| Formula | Space group | Method | Remark | Net magnetic moment per formula unit [μB] |
|---|---|---|---|---|
| GaV2O6 | P42nm | r²SCAN+U | - | 0.00 |
| Li2B2S5 | Cmcm | r²SCAN+rVV10 | - | 0.00 |
| brucite-type iron dihydroxide | - | HSE06+D3 | - | 0.00 |
| Mo2CrN | P63/mmc | DFT-PBEsol | another spin order may be lower | 1.32 |
| Ti2WVO8 | Cmmm | WC | not the ground state | 2.79 |
| Ni2RhI6 | C2/m | r²SCAN+U+rVV10 | - | 0.00 |
| Mg2Cd | I4/mmm | DFT-PBEsol | - | 0.00 |
| MgHg | Pm-3m | r²SCAN+rVV10 | - | 0.00 |
| MgCdCo2O4 | R3m | DFT-PBEsol | not the ground state | 5.88 |
| CsCdAlSe3 | P2221 | DFT-r2SCAN | - | 0.00 |
| Fe13O20 | P21/c | DFT-r2SCAN | - | 0.00 |
| Ta3Ir4Al | P4/mmm | DFT-r2SCAN | - | 0.00 |
| Cd2MnI6 | P-31m | rVV10 | other calculations of this phase find no net moment | 5.00 |
| CuCoMnF6 | P42nm | r²SCAN+U | - | 0.00 |
| YMoN2 | Pnma | DFT-r2SCAN | - | 0.00 |
| rubidium tribromoplumbate | Pnma | r²SCAN+rVV10 | - | 0.00 |